Computed values

When Pm-3m ScPt3(100) on Fm-3m RbI(100) is calculated with r²SCAN+rVV10 with HSE06 band edges (remark: this method failed a lab check: a barrier's change between two metals on one substrate), the E_c − E_F at the interface is 1.77 eV and the E_F − E_v at the interface is 2.83 eV.

When hexagonal tungsten mononitride (10-10)/tetragonal germanium dioxide (100) is calculated with r²SCAN+rVV10 with HSE06 band edges (remark: this method failed a lab check: a barrier's change between two metals on one substrate), the E_c − E_F at the interface is 0.0322 eV and the E_F − E_v at the interface is 3.72 eV.